According to MS2, KAl3(SO4)2(OH)6 (R-3m) has a bulk modulus of 61 GPa.
According to r2SCAN with HSE06 band edges, Zr on Ti's site in Pb4Zr3TiO12 (P1) (in the growth that favours it most) has a ΔH_f (E_F = E_VBM + E_g/2) of -0.07 eV.
At the r2SCAN shifted to the HSE06 gap level, BiGa2IrO8 (Cmmm) shows a long-wavelength refractive index of 2.57, an electronic dielectric constant of 6.61, a refractive index n (λ = 589 nm) of 3.04, a long-wavelength birefringence of 0.362, a Δn at 589 nm of 0.580 and a photon energy hν at the 1 per micron onset of direct absorption of 2.01 eV.
According to HSE06 + SOC, conduction electrons in wurtzite-derived N2SiZn has a maximum S²σ/τ at 300 K of 2.4 ×10¹⁰ W/(m K² s), a maximum S²σ/τ at 600 K of 6.7 ×10¹⁰ W/(m K² s) and a maximum S²σ/τ at 900 K of 12 ×10¹⁰ W/(m K² s).
According to SevenNet-l3i5 (machine-learned potential), InLuOY2 (P4/mmm) has a lowest optical phonon frequency at Γ (imaginary shown as negative) of 58.45 cm⁻¹.
According to SG4, the (110) surface of Nb5Pt4Cu (P4/mmm) (3.9 Å film) has an E_vac − E_F of 4.16 eV.
At the r2SCAN meta-GGA level, the (100) surface of Na2PdSn (F-43m) shows an E_vac − E_F of 2.92 eV.
According to r2SCAN+rVV10, NpRb5S6 (C2/m) has an average QTAIM atomic volume of Rb of 29.1 Å³, an average QTAIM atomic volume of Np of 16.8 Å³ and an average QTAIM atomic volume of S of 35.8 Å³.
According to DFT (PBEsol), Br3CsPb (Cmcm) has an E_f of -1.42 eV per atom.
According to r2SCAN+rVV10, S6TaZr2 (C2/m) has an E_f of -1.64 eV per atom.
At the DFT (PBEsol) level, the neutral F interstitial (F_i) in Mg3S5Se3Zn5 (P3m1) (simulation box of 48 atoms) (remark: doubtful) shows a net spin magnetization integrated over the cell of 0.324 μ_B and a largest atomic spin magnetic moment of 0.066 μ_B.
At the r2SCAN meta-GGA level, ScSe2 (C2/m) (evaluated at temperature T = 300 K) shows a lattice thermal conductivity (κ_l) along [100] of 4.8 W/m-K, a κ_lat (b axis) of 4.3 W/m-K and a lattice part of the thermal conductivity along c of 5.4 W/m-K.
At the PBEsol+DMFT at 600 K with a fixed double counting, paramagnetic level, Co2Hf2Pd13Ti3 (P4/mmm) shows a band gap of the paramagnetic state from DMFT of 0.0 eV, a correlation-induced mass enhancement calculated with DMFT of 1.59, a DMFT-calculated electronic heat capacity coefficient per f.u. of 32.3 mJ/(mol K²), a largest equal-time local moment ⟨m_z²⟩^(1/2) from dynamical mean-field theory (DMFT) of 1.61 μ_B and a largest PM-state long-lived site magnetic moment along one axis calculated with DMFT of 0.50 μ_B.
According to r2SCAN meta-GGA, ScSnZn (P63/mmc) has an average Bader charge of Sc of 1.48 e, an average Bader charge of Zn of -0.43 e and an average Bader charge of Sn of -1.06 e.
At the PET-OMat-S (machine-learned potential) level, Cl6CsSb (R-3) (ε_biax = -1.2% in the (0001) plane) shows a cell volume per atom of 34.0 Å³ per atom.
At the r2SCANh level, Cs2O11Ti5 (C2/m) shows a calculated energy gap of 4.39 eV.
According to r2SCAN+rVV10, BaSe3(001) (P-421m) on a SiO2(001) (P41212) substrate has a minimum atom–atom distance between film and substrate of 2.28 Å and an interface dipole barrier of -1.87 eV.
At the r2SCAN+rVV10 level, 1L PtTe2 on an Au(111) electrode shows an unrelaxed work of separation W_sep of 0.965 J m-2, an interlayer distance of 2.67 Å, a WF of the contact of 5.20 eV and a vacuum level with the sheet relative to that without it of -0.665 eV.
According to r2SCAN+U, majindeite (Mg2Mo3O8) has an orientation-averaged linear CTE (1000 K) of 7.9 ppm/°C and an orientation-averaged linear CTE (1300 K) of 8.0 ppm/°C.
At the r2SCAN meta-GGA level, GeNaO5Sb (C2/c) shows an average Bader charge of Na of 0.90 e, an average Bader charge of Ge of 2.50 e, an average Bader charge of Sb of 3.16 e and an average Bader charge of O of -1.31 e.
According to r2SCAN+U, CoO6PoRa (C2) has an energy separation to the next valence band of the same spin of 0.06 eV.
At the r2SCAN meta-GGA level, AgAu3GaZn (P21/m) shows a D(E_F) of 0.26 per eV per atom.
At the HSE06 hybrid DFT level, Ca3Hg3Sb4 (I-43d) shows a calculated E_g^dir of 0.90 eV.
At the r2SCAN+rVV10 with HSE06 band edges level, Si-site Al (Al_Si) in AgCuSiTe4Zn (I-4) (growth conditions giving the lowest defect formation energy) shows a defect formation energy of the 0 charge state for E_F at the valence band edge of 0.46 eV and a defect formation energy of the -1 charge state for E_F at the valence band edge of 0.50 eV.
At the r2SCAN+U level, the (010) surface of β-B4NiO7 (top layer O, then 2 B (out of B2O4), Ni, 4 O (out of B2O4) and 2 O) shows an outward displacement of the outermost O atoms relative to the slab centre of -0.10 Å.
According to r2SCAN meta-GGA, Y2CoRh (Amm2) has a magnetic moment of 0.00 μB/atom.
According to r2SCAN+rVV10 with HSE06 band edges, R-3 La4Ti3O12(0001) on Pnma LaFeO3(110) has a barrier height for holes going from La4Ti3O12 to LaFeO3 of -0.872 eV and a barrier height for electrons going from LaFeO3 to La4Ti3O12 of -0.0345 eV.
According to r2SCAN meta-GGA, Cr2Ni9Rh (P4/mmm) has an unscreened free-carrier plasma energy ħω_p of 3.98 eV, a minimum Drude plasma frequency over polarization directions of 3.25 eV, a LSPR quality factor −ε′/ε″ (λ = 633 nm) of 0.38, an α_s (opaque sample) of 31 %, a luminous transmittance T_lum for a 10 nm thin film of 18 % and a bandwidth of hyperbolic dispersion of 0.00 eV.
According to r2SCAN+U, BaCeO2I (Cmcm) has an energy above hull (E_hull) of 33 meV atom⁻¹ and a crystal density of 5.49 g cm⁻³.
According to HSE06 hybrid DFT, Be on Ga's site next to C on O's site in beta-Ga2O3 (C2/m) (remark: Be_Ga–C_O(+5) has rearranged away from the named sites; Be_Ga–C_O(+5) may not be converged) has a (+5/+3) charge transition level above the VBM of 2.20 eV and a (+5/+3) charge transition level below the CBM of 1.99 eV.
According to r2SCAN+SOC, Au2Pd5Zn2 (C2/m) has a density of states within about 0.2 eV of the Fermi energy of 0.399 states/eV per atom.
At the r2SCAN meta-GGA level, CrPd12Sc3 (P4/mmm) shows a Sc 3d contribution to N(E_F) in states per eV per Sc atom of 0.36, a Cr 3d contribution to N(E_F) in states per eV per Cr atom of 1.39 and a Pd 4d contribution to N(E_F) in states per eV per Pd atom of 0.58.